First-principles data

r²SCAN+rVV10 gives Ba4Bi2O [P21/m] an energy above hull of 51 meV/atom, a cohesive energy of 4.08 eV/atom, a density of 5.99 g/cm³ and a formation energy with spin-orbit coupling of -1.667 eV/atom.

r²SCAN predicts that monoclinic CaV2TeO8 [C2/m, #12] has an energy above hull of 58 meV/atom, a cohesive energy of 5.35 eV/atom, a density of 3.72 g/cm³ and a formation energy with spin-orbit coupling of -2.313 eV/atom.

r²SCAN+rVV10 predicts that K2CeTbTe4 [P2/m] (remark: 4f levels left out) has an energy above hull of 3 meV/atom, a density of 5.07 g/cm³, a net moment without the 4f moments of Tb of 0.00 μB per formula unit and a formation energy with spin-orbit coupling of -1.647 eV/atom.

r²SCAN gives pseudolyonsite (Cu3V2O8) an energy above hull of 1 meV/atom, a cohesive energy of 5.08 eV/atom and a density of 4.68 g/cm³. In the lab, Cu3V2O8 (mcbirneyite, P-1) shows a density of 4.5 g/cm³ (calculated from X-ray cell).

r²SCAN+rVV10 predicts that monoclinic ZrSn2Cl8 (zirconium tin chloride) [C2/m, #12] has an energy above hull of 34 meV/atom, a cohesive energy of 3.74 eV/atom, a density of 3.35 g/cm³ and a formation energy with spin-orbit coupling of -1.607 eV/atom.

r²SCAN+rVV10 predicts that monoclinic K2MnHf2Se6 (potassium manganese hafnium selenide) [C2/m, #12] has an energy above hull of 0.0 meV/atom, a cohesive energy of 4.64 eV/atom, a density of 5.36 g/cm³ and a formation energy with spin-orbit coupling of -1.466 eV/atom.

r²SCAN+rVV10 predicts that monoclinic RbCeS2Cl [P21/m, #11] has an energy above hull of 120 meV/atom, a cohesive energy of 4.57 eV/atom and a density of 3.53 g/cm³.

r²SCAN+rVV10 predicts that trigonal RbSrHoBr6 (rubidium strontium holmium bromide) [P-31c, #163] (remark: 4f levels left out) has an energy above hull of 33 meV/atom and a density of 3.91 g/cm³.